{"compound": "Mn4CrTe8", "space_group": "C2/m, No. 12", "method": "r2SCAN+rVV10", "states at Fermi level with spin-orbit coupling [per eV per atom]": 0.34}
{"compound": "K2Cd(SeO3)2", "space_group": "R-3m, No. 166", "system": "F_O center", "method": "r2SCAN with HSE06 band edges", "emission width at 300 K (electron capture at charge +1) [eV]": 0.87}